First-principles data

1. BaAs2P (space group C2/m): r2SCAN+rVV10 bulk over shear modulus 1.80, longitudinal sound speed 3.95 km/s, transverse sound speed 2.23 km/s, mean sound speed 2.48 km/s, Debye temperature 247 K, minimum lattice thermal conductivity 0.52 W/(m K)